[PET-OMat-S (machine-learned potential)] ZrNbC2 (P-3m1): cell volume (Z = 3) = 146.3 Å³
[r²SCAN+rVV10] CaAl2S4 (P-3m1): cell volume (Z = 1) = 154.9 Å³
[vdW-DF3-opt2] Ta2S (P4/nmm): cell volume (6 atoms) = 100.6 Å³
[r2SCAN meta-GGA] LiCuZnGeS4 (I-4): cell volume (16 atoms) = 307.0 Å³
[r2SCAN meta-GGA] YIn3O6 (Pcca): cell volume = 1086 Å³, number of formula units Z = 8
[r2SCAN meta-GGA] Ta4N5 (I4/m): cell volume (18 atoms) = 200.9 Å³
[SevenNet-l3i5 (machine-learned potential)] RbCa2BO3Br2 (R32): cell volume (hexagonal axes, 27 atoms) = 824.5 Å³, volume per atom = 30.54 Å³
[r²SCAN+rVV10] KBaHgSeSF (Pmmn): cell volume (12 atoms) = 305.9 Å³